Computed values

| Compound | Symmetry | Method | Volumetric mass density [g/cm³] | Signed distance to the hull of all other phases (positive above) [meV atom⁻¹] | E_coh per atom [eV atom⁻¹] |
|---|---|---|---|---|---|
| Cs2NbSeBr5 | I4mm | r²SCAN+rVV10 | 4.59 | -1 | 3.56 |